Computed values

Fddd Ag2SO4(011) deposited on Fd-3m Ge(110) | r²SCAN+rVV10 with HSE06 band edges | valence offset (film less substrate) -2.18 eV | conduction offset (film less substrate) 0.314 eV
P2_1/m V2O5(001) deposited on P4_2/nmc ZrO2(101) | r²SCAN+rVV10 with HSE06 band edges | valence offset (film less substrate) -1.42 eV | conduction offset (film less substrate) -4.28 eV
P6_3/mmc WSe2(0001) deposited on R-3m Ba3As2O8(0001) | r²SCAN+rVV10 with HSE06 band edges | valence offset (film less substrate) 0.918 eV | conduction offset (film less substrate) -3.94 eV
Amm2 BaTiO3(010) deposited on P2_13 RuSi(110) | r²SCAN+rVV10 with HSE06 band edges | valence offset (film less substrate) -3.14 eV | conduction offset (film less substrate) -0.32 eV
Fm-3m Rb2O(111) on I41/amd BaCu2O2(001) | r²SCAN+rVV10 with HSE06 band edges | valence offset (film less substrate) 0.37 eV | conduction offset (film less substrate) 0.53 eV
I-42d AgAlSe2(103) deposited on I-42d CuGaTe2(103) | HSE06 (remark: not checked against measurements) | valence offset (film less substrate) -1.22 eV | conduction offset (film less substrate) -0.12 eV
I-42d ZnGeAs2(110) deposited on P-4m2 Ga2AsP(100) [zincblende (110)] | r²SCAN+rVV10 with HSE06 band edges (remark: not checked against measurements) | valence offset (film less substrate) 0.28 eV | conduction offset (film less substrate) -0.46 eV
F-43m ZnSe(110) on I-42d CuAlS2(101) | r²SCAN+rVV10 with HSE06 band edges | valence offset (film less substrate) -0.270 eV | conduction offset (film less substrate) -1.06 eV
F-43m GaSb(110) deposited on C2/m As2Te3(201) | r²SCAN+rVV10 with HSE06 band edges | valence offset (film less substrate) 0.669 eV | conduction offset (film less substrate) 0.618 eV
P-3m1 BaMg2P2(0001) deposited on P6_3/mmc MoS2(0001), fit 2 | r²SCAN+rVV10 with HSE06 band edges | valence offset (film less substrate) 0.874 eV | conduction offset (film less substrate) 1.18 eV
P63mc ZnO(11-20) on I41/a SrWO4(001) | r²SCAN+rVV10 with HSE06 band edges | valence offset (film less substrate) 1.20 eV | conduction offset (film less substrate) -2.23 eV
R-3m MgCN2(01-12) deposited on P6_3mc GaN(10-10) | r²SCAN+rVV10 with HSE06 band edges | valence offset (film less substrate) -0.608 eV | conduction offset (film less substrate) 1.22 eV